[harmonic phonons (r²SCAN+U+rVV10, with PBEsol+U's Born charges)] CoB₂O₃F₂ (#36): upper limit over lower limit of the lowest-frequency gap in the r2SCAN+U phonon spectrum (set to 1 without a gap) = 1.07, vibrational zero-point energy at the r2SCAN+U level = 104.7 meV/atom, S_vib (298 K, r2SCAN+U) = 101.6 J/(mol K), r2SCAN+U harmonic constant-volume heat capacity at 298 K = 116.0 J/(mol K)
[harmonic phonons (r²SCAN+U, with PBEsol+U's Born charges)] ScCrO3 (Pnma): upper limit over lower limit of the lowest-frequency gap in the r2SCAN+U phonon spectrum (set to 1 without a gap) = 1.04, vibrational zero-point energy at the r2SCAN+U level = 73.5 meV/atom, S_vib (298 K, r2SCAN+U) = 78.0 J/(mol K), r2SCAN+U harmonic constant-volume heat capacity at 298 K = 91.5 J/(mol K)